Simulation summary

zirconium dioxide (ZrO2) [#137], oxygen vacancy; DD-RSH-CAM (remark: further charges may be stable); transition level ε(0/+2) measured from the VBM 5.09 eV; transition level ε(0/+2) measured down from the CBM 1.57 eV
hafnium disulphide (HfS2) [#194], sulfur vacancy; r2SCAN+rVV10 with HSE06 band edges (remark: further charges may be stable); transition level ε(+1/+2) measured from the VBM 1.56 eV; transition level ε(+1/+2) measured down from the CBM 0.32 eV
α-quartz germania [#152], yttrium–vacancy complex (Y_Ge–V_O); r²SCAN (remark: the host may rearrange around Y_Ge–v_O(-1)); transition level ε(-1/+1) measured from the VBM 2.74 eV
SrCa3Te4 [#65], lithium-on-strontium substitution; HSE06 (remark: further charges may be stable); transition level ε(-1/0) measured from the VBM 0.05 eV; transition level ε(-1/0) measured down from the CBM 2.26 eV
silicon diselenide (SiSe2) [#122], aluminum-on-silicon substitution; r2SCAN+rVV10 with HSE06 band edges (remark: further charges may be stable); transition level ε(-1/0) measured from the VBM 0.56 eV; transition level ε(-1/0) measured down from the CBM 2.71 eV
lanthanum disilicate (La2Si2O7) [#12], oxygen vacancy, multiplicity 2, Wyckoff letter c, fractional position 0, 0, 0.5; DD-RSH-CAM (remark: further charges may be stable); transition level ε(0/+2) measured from the VBM 5.94 eV; transition level ε(0/+2) measured down from the CBM 2.20 eV
Rb2In2(Te4O10)(TeO3)2 [P-1], Sb on Te's site, site 2i at 0.22 0.51 0.92; HSE06; transition level ε(-1/+1) measured from the VBM 1.63 eV; transition level ε(-1/+1) measured down from the CBM 2.67 eV
monoclinic HfO2 [P21/c], S on O's site next to a vacancy of O; HSE06 (remark: a level of S_O–v_O may be missing); transition level ε(-2/0) measured from the VBM 5.35 eV; transition level ε(-2/0) measured down from the CBM 0.33 eV
LiVO2(TeO3) [#19], tellurium-on-vanadium antisite; HSE06; transition level ε(-1/+1) measured from the VBM 2.17 eV; transition level ε(-1/+1) measured down from the CBM 1.85 eV
quartz-type BAsO4 [P3121], Be on B's site; DD-RSH-CAM (remark: further charges may be stable); transition level ε(-1/0) measured from the VBM 2.93 eV; transition level ε(-1/0) measured down from the CBM 6.05 eV
GaVO4 [C2/m], Si on Ga's site; HSE06 (remark: further charges may be stable); transition level ε(0/+1) measured from the VBM 2.50 eV; transition level ε(0/+1) measured down from the CBM 1.21 eV
α-quartz-type gallium orthoarsenate, silicon-on-arsenic substitution; HSE06 (remark: further charges may be stable); transition level ε(-1/0) measured from the VBM 1.76 eV; transition level ε(-1/0) measured down from the CBM 3.64 eV
HZO (HfZrO4) [#7], lanthanum–scandium complex (La_Hf–Sc_Hf), long-range-ordered alloy; PBE0 (remark: the host may rearrange around La_Hf–Sc_Hf(+2); the host may rearrange around La_Hf–Sc_Hf(+1)); transition level ε(+1/+2) measured from the VBM 0.83 eV
Li4WO5 [#2], fluorine-on-oxygen substitution, site multiplicity 2, Wyckoff letter i, coordinates 0.28, 0.01, 0.25; r2SCAN with HSE06 band edges (remark: further charges may be stable); transition level ε(0/+1) measured from the VBM 3.92 eV; transition level ε(0/+1) measured down from the CBM 1.14 eV
HP3-silicon disulfide, oxygen-on-sulfur substitution; r2SCAN with HSE06 band edges; transition level ε(0/+1) measured from the VBM 0.20 eV; transition level ε(0/+1) measured down from the CBM 4.00 eV
ReO3-type uranium(VI) oxide, niobium-on-uranium substitution; r2SCAN with HSE06 band edges (remark: further charges may be stable; The perfect crystal gains by a distortion that a defect or a carrier set off in another calculation, so it is probably unstable at 0 K, and these numbers are for the undistorted form); transition level ε(-1/+2) measured from the VBM 1.04 eV; transition level ε(-1/+2) measured down from the CBM 2.20 eV
molybdenite (molybdenum disulphide) [#194], sodium-on-molybdenum substitution; DD-RSH-CAM; transition level ε(-1/0) measured from the VBM 0.16 eV; transition level ε(-1/0) measured down from the CBM 1.31 eV; transition level ε(-2/-1) measured from the VBM 0.96 eV; transition level ε(-2/-1) measured down from the CBM 0.51 eV
CaAs2O6 [#162], tungsten-on-arsenic substitution; HSE06; transition level ε(0/+1) measured from the VBM 3.50 eV; transition level ε(0/+1) measured down from the CBM 2.21 eV
alphaII-vanadium oxyphosphate, oxygen vacancy, multiplicity 2, Wyckoff letter c, fractional position 0.25, 0.25, 0.75; DD-RSH-CAM (remark: further charges may be stable); transition level ε(+1/+2) measured from the VBM 0.66 eV; transition level ε(+1/+2) measured down from the CBM 4.09 eV; transition level ε(0/+1) measured from the VBM 3.71 eV; transition level ε(0/+1) measured down from the CBM 1.04 eV
AgCdInSe3 [#8], selenium vacancy, Wyckoff site 2a, x = 0.5, y = 0, z = 0.25; DD-RSH-CAM; transition level ε(0/+2) measured from the VBM 0.50 eV; transition level ε(0/+2) measured down from the CBM 0.60 eV
indium gallium zinc oxide (ZnInGaO4) [#160], platinum-on-indium substitution; r2SCAN with HSE06 band edges (remark: further charges may be stable); transition level ε(0/+1) measured from the VBM 2.64 eV; transition level ε(0/+1) measured down from the CBM 0.37 eV
indium niobate (InNbO4) [#12], magnesium-on-indium substitution; HSE06; transition level ε(-1/+1) measured from the VBM 1.00 eV; transition level ε(-1/+1) measured down from the CBM 4.06 eV
Bi2WO6 [Aea2], Bi vacancy; HSE06 (remark: By its imaginary polar vibration the perfect crystal would distort at 0 K, and these numbers are for the undistorted form); transition level ε(+2/+3) measured from the VBM 0.14 eV; transition level ε(+2/+3) measured down from the CBM 3.16 eV; transition level ε(+1/+2) measured from the VBM 1.12 eV; transition level ε(+1/+2) measured down from the CBM 2.19 eV; transition level ε(-3/+1) measured from the VBM 1.24 eV; transition level ε(-3/+1) measured down from the CBM 2.06 eV
Ca3Ge2P4 [#14], oxygen-on-phosphorus substitution, atomic position 4e: 0.0, 0.56, 0.75; HSE06; transition level ε(-1/+1) measured from the VBM 0.91 eV; transition level ε(-1/+1) measured down from the CBM 0.47 eV
hexagonal boron nitride, boron–vacancy complex (B_N–V_N); PBE0 (remark: B_N–v_N(-1) has rearranged away from the named sites); transition level ε(-1/0) measured from the VBM 3.96 eV
zinc-blende GaAs [F-43m], Mg on Ga's site; r2SCAN with HSE06 band edges; transition level ε(-1/0) measured from the VBM 0.03 eV; transition level ε(-1/0) measured down from the CBM 1.32 eV [observed: GaAs (zincblende, F-43m): defect level above the valence band 0.028 eV (for Mg, acceptor, Ga site), defect level above the valence band 0.03 eV (for Mg, acceptor)]
monocalcium aluminate-II, nitrogen-on-oxygen substitution, atomic position 4e: 0.21, 0.07, 0.04; r2SCAN with HSE06 band edges; transition level ε(-1/0) measured from the VBM 3.05 eV; transition level ε(-1/0) measured down from the CBM 3.21 eV
a-Ga0.4O0.6, oxygen vacancy, mean value for the sites sampled; r²SCAN (remark: the same calculation in HSE06 failed its lab check; a learned potential made the glass); transition level ε(+1/+2) measured from the VBM 2.50 eV; transition level ε(0/+1) measured from the VBM 1.54 eV; transition level ε(-1/0) measured from the VBM 3.71 eV; transition level ε(-2/-1) measured from the VBM 3.03 eV; transition level ε(0/+2) measured from the VBM 2.12 eV; transition level ε(-2/0) measured from the VBM 3.37 eV
Lu3ScO6 [#148], lutetium interstitial; r2SCAN with HSE06 band edges; transition level ε(-1/0) measured from the VBM 5.60 eV; transition level ε(-1/0) measured down from the CBM 0.35 eV
MgS2O7 [P-1], C on O's site, site 2i at 0.22 0.52 0.86; HSE06; transition level ε(-2/-1) measured from the VBM 6.34 eV; transition level ε(-2/-1) measured down from the CBM 1.52 eV
Ba7Zr(BO3)6 [#148], beryllium-on-boron substitution; HSE06; transition level ε(0/+1) measured from the VBM 0.75 eV; transition level ε(0/+1) measured down from the CBM 4.99 eV; transition level ε(-1/0) measured from the VBM 1.25 eV; transition level ε(-1/0) measured down from the CBM 4.49 eV
zinc(II) selenide (ZnSe), selenium vacancy; r2SCAN with HSE06 band edges (remark: further charges may be stable); transition level ε(0/+2) measured from the VBM 1.36 eV; transition level ε(0/+2) measured down from the CBM 1.06 eV; transition level ε(-2/0) measured from the VBM 2.28 eV; transition level ε(-2/0) measured down from the CBM 0.13 eV